Calculated properties

At the Boltzmann equation in r2SCAN+rVV10 level, AcSeBr in No. 14 shows a ratio of coherence conductivity κ_c to total lattice thermal conductivity κ_L at room temperature (BTE with the r2SCAN functional) of 12.00 %, a κ_lat anisotropy (most conductive over least conductive direction) at room temperature in r2SCAN with a dispersion correction of 1.8, a minimum over directions of the lattice thermal conductivity (LTC) at room temperature using r²SCAN with a dispersion correction of 0.71 W/m·K, a r2SCAN+vdW average phonon linewidth-to-frequency ratio at room temperature of 2.6 % and an average lattice thermal conductivity at room temperature from the Boltzmann transport equation with r2SCAN of 0.95 W/m·K.